- Cu₂MgSnTe₄ (space group P4̄2m, tetragonal), (110) face, terminated by Cu₂Te₂ over MgSnTe₂: r²SCAN+rVV10 vacuum work function 5.33 eV